Calculated properties

Task: estimate the r2SCAN+rVV10 result for Au₂Sn₂Sb in Cc.
Answer: states at Fermi level with spin-orbit coupling 0.38 per eV per atom

Task: estimate the r2SCAN meta-GGA result for La₃Ag₄Au₄ in Immm.
Answer: states at Fermi level with spin-orbit coupling 0.52 per eV per atom

Task: estimate the r2SCAN meta-GGA result for BaAu₃ in Pmmm.
Answer: states at Fermi level with spin-orbit coupling 0.26 per eV per atom

Q: What does r2SCAN meta-GGA give for Sc₂MoPt₉ in P4/mmm?
A: The states at Fermi level with spin-orbit coupling is 0.37 per eV per atom.

Task: estimate the r2SCAN meta-GGA result for Ag₂GaBi in R3̄m.
Answer: states at Fermi level with spin-orbit coupling 0.35 per eV per atom

Q: What does r2SCAN meta-GGA give for Mg₃Ir₃Si₈ in F4̄3m?
A: The states at Fermi level with spin-orbit coupling is 0.40 per eV per atom and the cohesive energy with spin-orbit coupling is 4.87 eV/atom.

Task: estimate the r2SCAN meta-GGA result for TaV₅C₆ in C2/m.
Answer: states at Fermi level with spin-orbit coupling 0.42 per eV per atom and cohesive energy with spin-orbit coupling 6.90 eV/atom

Task: estimate the r2SCAN meta-GGA result for Hf₂PdPt₉ in P4/mmm.
Answer: states at Fermi level with spin-orbit coupling 0.73 per eV per atom

Q: What does r2SCAN meta-GGA give for MnFePtAl in F4̄3m?
A: The states at Fermi level with spin-orbit coupling is 0.39 per eV per atom and the cohesive energy with spin-orbit coupling is 4.65 eV/atom.

Q: What does r2SCAN meta-GGA give for Ta6Mo3Ir in P21/m?
A: The states at Fermi level with spin-orbit coupling is 0.51 per eV per atom.

Task: estimate the r2SCAN meta-GGA result for Sr₂RhIr₂ in Immm.
Answer: states at Fermi level with spin-orbit coupling 0.51 per eV per atom

Q: What does r2SCAN meta-GGA give for Mg₃PtIn in C2/m?
A: The states at Fermi level with spin-orbit coupling is 0.24 per eV per atom.

Task: estimate the r2SCAN meta-GGA result for MgIr₄Zn₈ in I4/mmm.
Answer: states at Fermi level with spin-orbit coupling 0.32 per eV per atom and cohesive energy with spin-orbit coupling 3.26 eV/atom

Q: What does r2SCAN+rVV10 give for CaLaY2Bi4 in P2/m?
A: The states at Fermi level with spin-orbit coupling is 0.34 per eV per atom.

Q: What does r2SCAN meta-GGA give for La₂Sn₅ in Cmmm?
A: The states at Fermi level with spin-orbit coupling is 0.36 per eV per atom.

Task: estimate the r2SCAN meta-GGA result for SrCa₂Pt₇B₂ in R3̄m.
Answer: states at Fermi level with spin-orbit coupling 0.21 per eV per atom

Q: What does r2SCAN meta-GGA give for Sr₆Au₂P in Pnnm?
A: The states at Fermi level with spin-orbit coupling is 0.67 per eV per atom.

Q: What does r2SCAN+rVV10 give for Bi3Te2Se in P-3m1?
A: The states at Fermi level with spin-orbit coupling is 0.05 per eV per atom.

Task: estimate the r2SCAN meta-GGA result for YbNb(BO₃)₂ in R3̄.
Answer: states at Fermi level with spin-orbit coupling 0.59 per eV per atom

Task: estimate the r2SCAN meta-GGA result for Pd₆Au₂Sn in P4₂/mnm.
Answer: states at Fermi level with spin-orbit coupling 0.42 per eV per atom

Q: What does r2SCAN meta-GGA give for ytterbium diboride (YbB₂) in P6/mmm?
A: The states at Fermi level with spin-orbit coupling is 2.02 per eV per atom.

Task: estimate the r2SCAN meta-GGA result for Pu5Pb3 in I4/mcm.
Answer: states at Fermi level with spin-orbit coupling 1.48 per eV per atom

Task: estimate the r2SCAN meta-GGA result for Ni₅AuZn₄ in P4/mmm.
Answer: states at Fermi level with spin-orbit coupling 0.53 per eV per atom

Task: estimate the r2SCAN meta-GGA result for Sr₂Au₃Zn₄Ga in P4̄m2.
Answer: states at Fermi level with spin-orbit coupling 0.45 per eV per atom